Simulation summary

Crystal, Symmetry, Functional, Upper edge divided by lower edge of the lowest-frequency gap in the r2SCAN phonon spectrum (set to 1 without a gap), E_ZPE (r2SCAN) [meV per atom], "Lattice vibrational entropy (r2SCAN, T = 298 K) [J/(mol K)]", "C_v (r2SCAN, harmonic, T = 298 K) [J/(mol K)]"
PdSeCl, C2/m, "r²SCAN+rVV10, harmonic", 1.29, 31.2, 105.3, 70.2